DFT results

r²SCAN gives LaAlUO₆ [P-31c] a formation energy of -3.4 eV/atom.
r²SCAN gives YNi₂GeSi [I4mm] a permittivity at 633 nm (ε1) of -0.55 and a permittivity at 633 nm (ε2) of 10.
r2SCAN+rVV10 shifted to the HSE06 gap predicts that Ba₃Po₂Se [P-3m1] has a refractive index at 589 nm (across c) of 2.65 and a refractive index at 589 nm (along c) of 2.64.
r²SCAN gives MoCo₃Ga₂ [P4/mmm] a reflectance (450 nm) of 50 %, a reflectance (550 nm) of 52 %, a reflectance (633 nm) of 50 % and a reflectance (650 nm) of 51 %.
r²SCAN predicts that Ti₆C₃O₂N [C2/m] has a bulk modulus of 253 GPa.
r2SCAN+rVV10 predicts that GeTaSe₄ [C2/m] has an exfoliation energy of 20.6 meV/Å², an exfoliation energy of 80 meV/atom, a layer states at Fermi level of 0.41 per eV per atom, a layer work function of 5.47 eV and a layer thickness between outermost nuclei of 3.05 Å.
LDA predicts that CaCuF₆ [R-3] (remark: doubtful: it includes the strain energy of another functional's geometry) has a formation energy of -2.3 eV/atom.
r2SCAN+rVV10 predicts that Ba₂MgAsP [Cmc2₁] has a shear modulus of 24.7 GPa, a Young's modulus of 61.5 GPa, a Poisson ratio of 0.25, a density of 4.30 g/cm³, a hydrostatic bulk modulus of 40.2 GPa and a universal anisotropy index of 0.33.